Simulation summary

Q: What does r2SCAN+rVV10 with HSE06 band edges give for substitutional fluorine on the sulfur site (FS) in beta-gallium(II) sulfide?
A: The (+/0) thermodynamic transition level above the valence band edge is 1.21 eV, the (+/0) thermodynamic transition level below the conduction band edge is 1.19 eV, the (0/−) thermodynamic transition level above the valence band edge is 1.30 eV and the (0/−) thermodynamic transition level below the conduction band edge is 1.10 eV.

Task: estimate the r2SCAN meta-GGA result for Y3IrAu2In3 (P-62m).
Answer: volume per atom 22 Å³ per atom

Task: estimate the DFT (PBEsol) result for VMoGe4 (C2/m).
Answer: volume per atom 15 Å³ per atom

Task: estimate the r2SCAN with HSE06 band edges result for an oxygen-site vacancy (VO) in tetragonal barium tungstate (at the chemical potential limit most favorable to the defect) (remark: further charges may be stable).
Answer: E_form at the VBM (q = +2) -5.03 eV, E_form at the VBM (q = +1) -1.53 eV, E_form at the VBM (q = 0) 1.88 eV and E_form at the VBM (q = -1) 7.67 eV

Q: What does r2SCAN+U give for CoRuIr2O8 (Cmmm)?
A: The dNN(Ir–O) is 1.91 Å, the dNN(Ru–O) is 1.95 Å and the dNN(Co–O) is 1.97 Å.

Task: estimate the r2SCAN meta-GGA result for BaHAsO4·H2O (Pbca).
Answer: average Ba Bader charge 1.70 e, average H Bader charge 0.63 e, average As Bader charge 2.80 e and average O Bader charge -1.28 e

Task: estimate the r2SCAN shifted to the HSE06 gap result for Na2Tl2OsO6 (C2/m).
Answer: static refractive index n(0) 3.97, electronic part of the relative permittivity (εel) 15.7, Δn(λ → ∞) 3.068, birefringence value (Δn) at λ = 589 nm 2.205 and direct absorption onset at α = 1 μm⁻¹ 0.46 eV

Q: What does r2SCAN+U give for MgMn5O8 (I-4m2)?
A: The mean on-site interatomic force constant (IFC) for Mg is 176 N/m, the mean on-site interatomic force constant (IFC) for Mn is 294 N/m and the mean on-site interatomic force constant (IFC) for O is 205 N/m.

Task: estimate the AM05 result for Fe2As (diiron arsenide) (P4/nmm).
Answer: G_iso 48.0 GPa, effective isotropic Young modulus Y 132 GPa, Poisson's ratio of a randomly oriented polycrystal 0.374, elastic stiffness constant C11 235 GPa, elastic stiffness constant C12 114 GPa and elastic stiffness constant C13 144 GPa

Q: What does r2SCAN meta-GGA give for HfPdPtZn (I-4m2)?
A: The Pd quadrupolar coupling constant CQ (absolute value) is 35.1 MHz and the highest ν_NQR(Pd) is 10.5 MHz.

Task: estimate the HSE06+SOC result for conduction electrons in ScPSe2S2 (P-1).
Answer: peak τ-scaled power factor σS²/τ at 300 K 6.7 ×10¹⁰ W/(m K² s), peak τ-scaled power factor σS²/τ at 600 K 14 ×10¹⁰ W/(m K² s) and peak τ-scaled power factor σS²/τ at 900 K 20 ×10¹⁰ W/(m K² s)

Q: What does r2SCAN+rVV10 give for Mg2CdBi2 (P3m1)?
A: The formation energy from the elements is -0.2 eV atom⁻¹.

Task: estimate the DFT (PBEsol) result for GaAl2N3 (I-4m2) (+2.4% uniaxial strain along [100]).
Answer: lowest ω_opt(Γ) (< 0 if imaginary) 212.9 cm⁻¹, Tr(κL)/3 at 300 K 107.7 W/(m K), in-plane (⊥ c) lattice thermal conductivity at 300 K 126.6 W/(m K) and orientation-averaged phonon thermal conductivity at 300 K for isotopically pure material 112.2 W/(m K)

Task: estimate the r2SCAN meta-GGA result for ZrReSi (P-62m).
Answer: CIELAB lightness L* 78, redness (a*) -1, yellowness (b*) -1 and chroma in the CIE L*a*b* colour space 1

Task: estimate the HSE06 hybrid DFT result for Ba3TiMo2O9 (C2).
Answer: maximum absolute local magnetic moment on Mo (atomic-sphere integration) 0.98 Bohr magnetons

Task: estimate the r2SCAN meta-GGA result for Y2CuP2O (C2/m).
Answer: F_vib(50 K) 43 meV/atom, F_vib(100 K) 40 meV/atom, F_vib(200 K) 26 meV/atom, F_vib(298 K) 3 meV/atom, F_vib(600 K) -110 meV/atom and F_vib(1000 K) -319 meV/atom

Q: What does r2SCAN with HSE06 band edges give for the Tc3Os/Al2O3 interface (remark: a learned potential made the glass; doubtful)?
A: The p-type Schottky barrier height is 4.218 eV.

Task: estimate the r2SCAN meta-GGA result for Au8Ga3 (Cmmm).
Answer: interband contribution to ε2 at 3 eV 5.8 and interband contribution to ε2 at 5 eV 4.4

Task: estimate the r2SCAN+rVV10 result for AgGe2AsSe6 (C2/c).
Answer: electric field gradient Vzz at Ag -14.1 ×10²¹ V/m², EFG asymmetry parameter η at the Ag site 0.71, electric field gradient Vzz at Ge 4.21 ×10²¹ V/m², EFG asymmetry parameter η at the Ge site 0.25, Ge quadrupolar coupling constant CQ (absolute value) 20.0 MHz and highest ν_NQR(Ge) 3.31 MHz

Task: estimate the r2SCAN meta-GGA result for SrInAlGe2 (P3m1).
Answer: In quadrupolar coupling constant CQ (absolute value) 47.4 MHz, highest ν_NQR(In) 7.89 MHz, electric field gradient Vzz at Al 0.43 ×10²¹ V/m², EFG asymmetry parameter η at the Al site 0.00, Al quadrupolar coupling constant CQ (absolute value) 1.52 MHz and highest ν_NQR(Al) 0.456 MHz

Task: estimate the r2SCAN+U result for NaFeP2O8 (P-1).
Answer: volume per atom 12 Å³ per atom

Q: What does rVV10 give for C12H32N2Se9 (C2)?
A: The average first-shell bond length around the Se site is 1.655 Å.

Task: estimate the r2SCAN meta-GGA result for Y3Pd3Ga8 (Immm).
Answer: avg. Bader vol. (Y) 15.7 Å^3, avg. Bader vol. (Pd) 19.7 Å^3 and avg. Bader vol. (Ga) 18.3 Å^3

Q: What does PBEsol+DMFT give for VP4 (vanadium tetraphosphide) (C2/c)?
A: The maximum long-time d-shell magnetic moment in the paramagnetic phase is 0.597 Bohr magnetons, the largest instantaneous d-shell magnetic moment is 1.962 Bohr magnetons and the effective mass enhancement is 1.603.